| crystal | symmetry | system | observed | method | remark | result |
|---|---|---|---|---|---|---|
| WAuNi2 | I-4m2 | - | - | DFT (r2SCAN) | - | softest optical mode frequency at q = 0 (negative if unstable) 120.8 cm^-1 |
| Al2Si2O7 | C2/m | substitutional titanium on the aluminum site | - | hybrid DFT (HSE06) | The perfect crystal gains by a distortion that a defect or a carrier set off in another calculation, so it is probably unstable at 0 K, and these numbers are for the undistorted form | donor level (+/0) above Ev 2.85 eV; donor level (+/0) below Ec 4.44 eV; acceptor level (0/-) above Ev 5.61 eV; acceptor level (0/-) below Ec 1.68 eV; transition level (-/3-) above Ev 6.82 eV; transition level (-/3-) below Ec 0.47 eV |
| BaSbO2Cl | Cmcm | - | - | DFT (r2SCAN) | - | vibrational free energy F_vib at T = 50 K 44 meV atom⁻¹; vibrational free energy F_vib at T = 100 K 40 meV atom⁻¹; vibrational free energy F_vib at T = 200 K 23 meV atom⁻¹; vibrational free energy F_vib at T = 298 K -4 meV atom⁻¹; vibrational free energy F_vib at T = 600 K -126 meV atom⁻¹; vibrational free energy F_vib at T = 1000 K -345 meV atom⁻¹ |
| Th6PtC4 | Cmcm | - | - | r2SCAN+rVV10 | - | volume per atom 21 Å³ per atom |
| BiTeO4 | C2 | at 600 K | - | DFT (r2SCAN) | - | 50% thermal conductivity accumulation frequency at 100 nm grain size 52 cm^-1; 90% thermal conductivity accumulation frequency at 100 nm grain size 526 cm^-1 |
| Ca2InSn | P4/mmm | - | - | DFT (r2SCAN) | - | ΔHf -0.6 eV per atom |
| PbTmInCl6 | P-31c | - | - | r2SCAN+rVV10 shifted to the HSE06 gap | - | refractive index in the long-wavelength limit 1.90; high-frequency dielectric constant 3.62; index of refraction at 589 nm 1.96; long-wavelength birefringence 0.049; Δn at 589 nm 0.053; Abbe number 21 |
| Pa8HfS17 | C2/m | - | - | DFT (r2SCAN) | - | volume per atom 23 Å³ per atom |
| P21/c MoO2(010) on P63/mmc Sm(0001) | - | - | - | r2SCAN+rVV10 | - | work of separation 3.35 J/m2; d_min (film–substrate) 2.24 angstrom; contact potential difference V_CPD 2.77 eV |
| alpha-MnS | Fm-3m | - | formation enthalpy -49 kcal/mol (alabandite, 298 K) | DFT (r2SCAN) | - | ΔHf -1.1 eV per atom |
| RbCuTiS3 | P2_1/m | - | - | DFT (r2SCAN) | - | me* along b 0.54 mₑ; effective electron mass along a* 3.6 mₑ; electron effective mass along the c axis 7.8 mₑ |
| Sn(HF2)F3 | C2/c | - | - | r2SCAN+rVV10 | - | average Bader volume of Sn 9.6 Å^3; average Bader volume of H 0.8 Å^3; average Bader volume of F 14.8 Å^3 |
| Fe4Ni15Cu | P4/mmm | - | - | DFT (r2SCAN) | - | net spin moment 1.1 μB/atom |
| Ta3Ru5B2 | P4/mbm | (311) face | - | DFT (r2SCAN) | - | E_vac − EF 4.5 eV |
| BiCrO3 | R3m | - | BiCrO3 (C2/c): band gap 2.7 eV (approximate value) | hybrid DFT (HSE06) | - | calculated E_gap 3.3 eV |
| La2Rh4ZnSi3 | P-4m2 | - | - | DFT (r2SCAN) | - | volume per atom 18 Å³ per atom |
| Hf3CoNi2Al3 | P-62m | - | - | DFT (r2SCAN) | metallic, and in good metals electrons carry most of the heat | K/G 2.33; compressional wave velocity 5.12 km s⁻¹; transverse sound velocity 2.68 km s⁻¹; Debye-averaged speed of sound 2.99 km s⁻¹; T_Debye 358 K; minimum phonon thermal conductivity 0.94 W m-1 K-1 |
| InSb3S6 | P21/m | - | - | r2SCAN+rVV10 | - | shear modulus μ 10 GPa; Young's modulus of elasticity 25 GPa |
| CsPu3O9 | P-1 | - | - | r2SCAN+U | - | net spin moment 0.5 μB/atom |
| MgZn3O4 | Pmn2_1 | - | - | DFT (r2SCAN) | - | wavenumber of the most intense infrared band 410 cm^-1; IR intensity of the most intense mode 1168 km/mol; sum of infrared (IR) band intensities 3988 km/mol; largest ωLO among the polar modes 630 cm^-1 |
| stannite Cu2CdSnTe4 | - | substitutional magnesium on the copper site, at the allowed chemical potentials that minimize its formation energy | - | r2SCAN+rVV10 with HSE06 band edges | - | defect formation energy ΔHD,q (q = +1, EF = EV) 0.12 eV; defect formation energy ΔHD,q (q = 0, EF = EV) 0.81 eV |
| NiAl2S4 | Imma | - | - | DFT (r2SCAN) | - | net spin moment 0.0 μB/atom |
| Ba3Hf2ZrO9 | P-3m1 | at T = 300 K | - | DFT (r2SCAN) | - | lattice thermal conductivity (κl) along [100] 6.0 W m-1 K-1; lattice thermal conductivity along the b axis 6.0 W m-1 K-1; lattice thermal conductivity κl in the c direction 5.7 W m-1 K-1 |
| TaO2 | Immm | - | TaO2 (phase not stated): density 10 g/cm³ (tetragonal) | r2SCAN+rVV10 | - | theoretical density 9.05 g/cm³; cohesive energy of the solid 7.61 eV per atom |